Computed values

Formula & Space group & Method & Computed band gap E$_g$ [eV] \\
\hline
Si$_3$C$_2$S$_2$ & P-4m2 & HSE & 1.06 \\
NbTcBe4 & F-43m & r²SCAN & 0.00 \\